Simulation summary

With DFT-r2SCAN, we obtain for NaI (P6_3/mmc) a net moment of 0.00 μB/formula unit. With DFT-r2SCAN, we obtain for SnLaSbO6 (P312) a net moment of 0.00 μB/formula unit. Calculations on Rh2Tm3Ge2 (Pbcm) with DFT-r2SCAN (remark: 4f moments left out) yield a net moment of 0.00 μB/formula unit. Calculations on NbCuCs2Se4 (Fddd) with r2SCAN+rVV10 yield a net moment of 0.00 μB/formula unit.